Simulation summary

r2SCAN with hybrid band edges predicts that a-HfTiO₄ on GaN (remark: a learned potential made the glass) has a valence band offset (VBO, barrier for holes from the semiconductor into the insulator) of 0.825 eV.

r2SCAN with HSE06 band edges gives the a-Al₂O₃–Pt interface (remark: a learned potential made the glass; doubtful) a hole Schottky barrier of 2.88 eV.

r2SCAN with hybrid band edges predicts that a-Ga₀.₈Sr₀.₂O₁.₄ on GaN (remark: a learned potential made the glass) has a valence band offset (VBO, barrier for holes from the semiconductor into the insulator) of 1.28 eV.

r2SCAN with HSE06 band edges gives the a-ZrO₂–crystalline RuTi interface, with 4.5 O/nm² at the interface (remark: a learned potential made the glass; doubtful) a hole Schottky barrier of 3.933 eV.

r2SCAN with HSE06 band edges gives crystalline TiWC2 on amorphous HfSiO4 with 7 O/nm² between them (remark: a learned potential made the glass; doubtful) a hole Schottky barrier of 4.351 eV.

r2SCAN with HSE06 band edges predicts that largely disordered Be3Sc on amorphous HfSiO4 (remark: a learned potential made the glass; doubtful) has a hole Schottky barrier of 5.055 eV.

r2SCAN with HSE06 band edges gives Y3Cd on amorphous Al2O3 (remark: a learned potential made the glass; doubtful) a hole Schottky barrier of 4.891 eV.

r2SCAN with HSE06 band edges predicts that the a-HfO₂–crystalline NbRu interface, with 7 O/nm² at the interface (remark: a learned potential made the glass; doubtful) has a hole Schottky barrier of 3.441 eV.

r2SCAN with HSE06 band edges predicts that the a-ZrO₂–CdCr interface (remark: a learned potential made the glass; doubtful) has a hole Schottky barrier of 4.038 eV.

r2SCAN with HSE06 band edges gives the a-HfO₂–Ni interface (remark: a learned potential made the glass; doubtful) a hole Schottky barrier of 3.66 eV.

r2SCAN with HSE06 band edges gives the a-HfO₂–crystalline TiWC₂ interface (remark: a learned potential made the glass; doubtful) a hole Schottky barrier of 3.844 eV.

r2SCAN with HSE06 band edges gives crystalline Hf3NbC4 on amorphous HfO2 with 2 O/nm² between them (remark: a learned potential made the glass; doubtful) a hole Schottky barrier of 2.957 eV.

r2SCAN with HSE06 band edges gives largely disordered Sc3Ru on amorphous HfO2 with 7 O/nm² between them (remark: a learned potential made the glass; doubtful) a hole Schottky barrier of 4.608 eV.

r2SCAN with HSE06 band edges predicts that largely disordered MoY on amorphous HfO2 (remark: a learned potential made the glass; doubtful) has a hole Schottky barrier of 4.568 eV.

r2SCAN with HSE06 band edges predicts that largely disordered BeIr on amorphous ZrO2 with 2 O/nm² between them (remark: a learned potential made the glass; doubtful) has a hole Schottky barrier of 3.432 eV.